First-principles data

[r2SCAN] B1 Be4 Nb1 [P-6m2, No. 187]: ρ_calc = 4.36 g/cc, cohesive energy E_c = 4.84 eV per atom, density of states at the Fermi level = 0.18 per eV per atom
[r2SCAN] Li1 N2 V1 [P41212, No. 92]: ρ_calc = 3.11 g/cc, ΔE vs. competing phases = -5 meV atom⁻¹, cohesive energy E_c = 4.98 eV per atom